DFT results

Q: What does r2SCAN meta-GGA give for juangodoyite Na2Cu(CO3)2 (P21/c) (300 K)?
A: The lattice component of thermal conductivity (κl) is 1.6 W/(m·K), the κL (isotopically pure) is 1.6 W/(m·K), the lattice thermal conductivity at a grain size of 100 nm is 1.4 W/(m·K), the phonon thermal diffusivity is 0.67 mm²/s and the heat capacity at constant volume (Cv) is 2.38 MJ/(m³ K).

Task: estimate the r2SCAN meta-GGA result for KAgZrSeS2 (P21/m) (300 K).
Answer: lattice thermal conductivity κL in the a direction 0.67 W/(m·K), lattice thermal conductivity along [010] 1.6 W/(m·K) and lattice part of the thermal conductivity along c 0.84 W/(m·K)

Q: What does r2SCAN meta-GGA give for TiVN2 (P4/mmm) (300 K) (remark: metallic, and in good metals electrons carry most of the heat; the lattice part leaves out scattering by electrons, so may be too high)?
A: The lattice thermal conductivity κL in the a direction is 35 W/(m·K), the lattice thermal conductivity along [010] is 35 W/(m·K) and the lattice part of the thermal conductivity along c is 38 W/(m·K).

Task: estimate the r2SCAN meta-GGA result for RbZnBP2O8 (P-1) (300 K).
Answer: lattice thermal conductivity κL in the a direction 1.8 W/(m·K), lattice thermal conductivity along [010] 1.1 W/(m·K) and lattice part of the thermal conductivity along c 1.4 W/(m·K)

Q: What does r2SCAN meta-GGA give for CaPtGeO6 (P-31c) (at 300 K)?
A: The lattice thermal conductivity κL in the a direction is 12 W/(m·K), the lattice thermal conductivity along [010] is 12 W/(m·K) and the lattice part of the thermal conductivity along c is 3.9 W/(m·K).

Q: What does r2SCAN meta-GGA give for Li4Ca3Si2N6 (C2/m) (600 K)?
A: The lattice thermal conductivity κL in the a direction is 2.6 W/(m·K), the lattice thermal conductivity along [010] is 2.3 W/(m·K) and the lattice part of the thermal conductivity along c is 2.5 W/(m·K).

Q: What does r²SCAN+U give for MnNbO3 (P-1) (at 600 K)?
A: The lattice component of thermal conductivity (κl) is 3.5 W/(m·K), the κL (isotopically pure) is 3.5 W/(m·K), the lattice thermal conductivity at a grain size of 100 nm is 2.8 W/(m·K), the phonon thermal diffusivity is 1.0 mm²/s, the heat capacity at constant volume (Cv) is 3.30 MJ/(m³ K) and the heat-capacity-weighted anharmonic linewidth (% of frequency) is 5.4.

Task: estimate the r2SCAN meta-GGA result for Sm(OH)2Cl (Pnma) (300 K).
Answer: lattice part of the thermal conductivity along c 3.7 W/(m·K)

Q: What does r2SCAN meta-GGA give for CuZnPtO4 (Imma) (at 300 K)?
A: The lattice component of thermal conductivity (κl) is 30 W/(m·K), the κL (isotopically pure) is 30 W/(m·K), the lattice thermal conductivity at a grain size of 100 nm is 12 W/(m·K), the phonon thermal diffusivity is 10 mm²/s, the heat capacity at constant volume (Cv) is 2.84 MJ/(m³ K) and the heat-capacity-weighted anharmonic linewidth (% of frequency) is 0.87.

Task: estimate the r2SCAN meta-GGA result for monoclinic LaTaO4 (600 K).
Answer: lattice component of thermal conductivity (κl) 1.8 W/(m·K), κL (isotopically pure) 1.8 W/(m·K), lattice thermal conductivity at a grain size of 100 nm 1.7 W/(m·K), phonon thermal diffusivity 0.64 mm²/s, heat capacity at constant volume (Cv) 2.83 MJ/(m³ K) and heat-capacity-weighted anharmonic linewidth (% of frequency) 6.1

Experiment gives Al2SiO5 (Pnnm) a thermal conductivity of 11 W/(m K) (andalusite, 273 K).
Q: What does r2SCAN meta-GGA give for andalusite (Al2SiO5) (300 K)?
A: The lattice component of thermal conductivity (κl) is 11 W/(m·K), the κL (isotopically pure) is 11 W/(m·K), the lattice thermal conductivity at a grain size of 100 nm is 6.8 W/(m·K), the phonon thermal diffusivity is 4.7 mm²/s, the heat capacity at constant volume (Cv) is 2.38 MJ/(m³ K) and the heat-capacity-weighted anharmonic linewidth (% of frequency) is 1.8.

Q: What does r²SCAN+rVV10 give for CsEuAsS3 (P21/c) (300 K)?
A: The lattice component of thermal conductivity (κl) is 0.39 W/(m·K), the κL (isotopically pure) is 0.39 W/(m·K), the lattice thermal conductivity at a grain size of 100 nm is 0.36 W/(m·K), the phonon thermal diffusivity is 0.28 mm²/s, the heat capacity at constant volume (Cv) is 1.40 MJ/(m³ K) and the heat-capacity-weighted anharmonic linewidth (% of frequency) is 5.3.